First-principles data

NiRhAs4 in P2_1/c, #14 / r²SCAN / E_hull: 90 meV/atom / cohesive energy: 3.93 eV/atom / N(EF): 0.37 per eV per atom / band value of the electronic specific heat coefficient: 5.22 mJ/(mol K²) / density: 7.62 g/cm3
TaFeNiRh in Pmmm, #47 / r²SCAN / E_hull: 42 meV/atom / cohesive energy: 6.00 eV/atom / N(EF): 0.34 per eV per atom / band value of the electronic specific heat coefficient: 3.16 mJ/(mol K²) / density: 12.54 g/cm3 / ΔHf (incl. SOC): -0.324 eV/atom
BaNiIrGe2 in I-4m2 / r²SCAN / E_hull: 39 meV/atom / cohesive energy: 4.89 eV/atom / N(EF): 0.48 per eV per atom / band value of the electronic specific heat coefficient: 5.70 mJ/(mol K²) / density: 8.45 g/cm3 / ΔHf (incl. SOC): -0.566 eV/atom
ScZr3Ni8 in R3m, #160 / r²SCAN / E_hull: 33 meV/atom / cohesive energy: 5.28 eV/atom / N(EF): 0.73 per eV per atom / band value of the electronic specific heat coefficient: 20.8 mJ/(mol K²) / density: 7.98 g/cm3
Zr3TaRu4 in Pmmm, #47 / r²SCAN / E_hull: 22 meV/atom / cohesive energy: 6.90 eV/atom / N(EF): 0.48 per eV per atom / band value of the electronic specific heat coefficient: 8.96 mJ/(mol K²) / density: 10.57 g/cm3 / ΔHf (incl. SOC): -0.627 eV/atom
Mg6AgIn2 in P-62m / r²SCAN / E_hull: 0.0 meV/atom / cohesive energy: 2.14 eV/atom / N(EF): 0.35 per eV per atom / band value of the electronic specific heat coefficient: 7.38 mJ/(mol K²) / density: 4.13 g/cm3
Ti6Fe5Pt in Cmmm / r²SCAN / E_hull: 17 meV/atom / cohesive energy: 5.12 eV/atom / N(EF): 0.63 per eV per atom / band value of the electronic specific heat coefficient: 17.8 mJ/(mol K²) / density: 7.62 g/cm3 / ΔHf (incl. SOC): -0.363 eV/atom
MnCu4Zn3 in R-3m, #166 / r²SCAN / E_hull: 22 meV/atom / cohesive energy: 2.99 eV/atom / N(EF): 0.34 per eV per atom / band value of the electronic specific heat coefficient: 6.40 mJ/(mol K²) / density: 8.29 g/cm3
ZnMnCrS4 in Imma, #74 / r²SCAN / E_hull: 26 meV/atom / cohesive energy: 3.84 eV/atom / N(EF): 0.27 per eV per atom / band value of the electronic specific heat coefficient: 4.48 mJ/(mol K²) / density: 3.93 g/cm3
K4Ce3HfSe8 in R-3m, #166 / r2SCAN+rVV10 / E_hull: 41 meV/atom / cohesive energy: 4.67 eV/atom / N(EF): 0.46 per eV per atom / band value of the electronic specific heat coefficient: 17.4 mJ/(mol K²) / density: 4.88 g/cm3 / ΔHf (incl. SOC): -1.857 eV/atom
CuPd2Se2 in Ibam, #72 / r²SCAN / E_hull: 120 meV/atom / cohesive energy: 3.63 eV/atom / N(EF): 0.81 per eV per atom / band value of the electronic specific heat coefficient: 9.50 mJ/(mol K²) / density: 8.61 g/cm3
DyMoC2 in Pnma, #62 / r²SCAN / E_hull: 21 meV/atom / N(EF): 0.34 per eV per atom / band value of the electronic specific heat coefficient: 3.16 mJ/(mol K²) / density: 9.05 g/cm3
Sc4AuGa12 in Im-3m, #229 / r²SCAN / E_hull: 35 meV/atom / cohesive energy: 3.63 eV/atom / N(EF): 0.37 per eV per atom / band value of the electronic specific heat coefficient: 15.0 mJ/(mol K²) / density: 6.84 g/cm3 / ΔHf (incl. SOC): -0.483 eV/atom
Ta5W5Mo2 in C2/m, #12 / r²SCAN / E_hull: 28 meV/atom / cohesive energy: 7.69 eV/atom / N(EF): 0.51 per eV per atom / band value of the electronic specific heat coefficient: 14.3 mJ/(mol K²) / density: 16.8 g/cm3 / ΔHf (incl. SOC): -0.118 eV/atom
HfNiRhAu in Pmmm, #47 / r²SCAN / E_hull: 0.0 meV/atom / cohesive energy: 5.61 eV/atom / N(EF): 0.14 per eV per atom / band value of the electronic specific heat coefficient: 1.32 mJ/(mol K²) / density: 14.78 g/cm3 / ΔHf (incl. SOC): -0.666 eV/atom
Ag6AuSb in P4/mmm, #123 / r²SCAN / E_hull: 45 meV/atom / cohesive energy: 2.89 eV/atom / N(EF): 0.29 per eV per atom / band value of the electronic specific heat coefficient: 5.52 mJ/(mol K²) / density: 10.95 g/cm3 / ΔHf (incl. SOC): 0.016 eV/atom
Zr4BiAs2P in P-6m2 / r²SCAN / E_hull: 73 meV/atom / cohesive energy: 5.43 eV/atom / N(EF): 0.26 per eV per atom / band value of the electronic specific heat coefficient: 4.96 mJ/(mol K²) / density: 7.33 g/cm3 / ΔHf (incl. SOC): -1.155 eV/atom
TiOs3Be8 in P3m1 / r²SCAN / E_hull: 17 meV/atom / cohesive energy: 5.39 eV/atom / N(EF): 0.36 per eV per atom / band value of the electronic specific heat coefficient: 10.3 mJ/(mol K²) / density: 9.84 g/cm3 / ΔHf (incl. SOC): -0.437 eV/atom
HfPtCuZn in F-43m, #216 / r²SCAN / E_hull: 88 meV/atom / cohesive energy: 4.95 eV/atom / N(EF): 0.50 per eV per atom / band value of the electronic specific heat coefficient: 4.68 mJ/(mol K²) / density: 13.49 g/cm3 / ΔHf (incl. SOC): -0.592 eV/atom
Ti6CoIr5 in Cmmm, #65 / r²SCAN / E_hull: 29 meV/atom / cohesive energy: 6.56 eV/atom / N(EF): 0.77 per eV per atom / band value of the electronic specific heat coefficient: 21.8 mJ/(mol K²) / density: 12.34 g/cm3 / ΔHf (incl. SOC): -0.849 eV/atom
Nb9WO25 in C2, #5 / r2SCAN+U / E_hull: 0.0 meV/atom / N(EF): 0.14 per eV per atom / band value of the electronic specific heat coefficient: 11.9 mJ/(mol K²) / density: 4.88 g/cm3 / DOS at the Fermi level (SOC included): 0.15 per eV per atom
TaNi2Ir in Cmcm / r²SCAN / E_hull: 0.0 meV/atom / cohesive energy: 6.59 eV/atom / N(EF): 0.28 per eV per atom / band value of the electronic specific heat coefficient: 2.64 mJ/(mol K²) / density: 15.65 g/cm3 / ΔHf (incl. SOC): -0.500 eV/atom
Nb4InC3 in P6_3/mmc, #194 / r²SCAN / E_hull: 0.0 meV/atom / cohesive energy: 7.00 eV/atom / N(EF): 0.28 per eV per atom / band value of the electronic specific heat coefficient: 5.20 mJ/(mol K²) / density: 8.02 g/cm3
BaSn2Bi2 in I4/mmm / r2SCAN+rVV10 / E_hull: 95 meV/atom / cohesive energy: 3.25 eV/atom / N(EF): 0.52 per eV per atom / band value of the electronic specific heat coefficient: 6.15 mJ/(mol K²) / density: 7.55 g/cm3 / ΔHf (incl. SOC): -0.401 eV/atom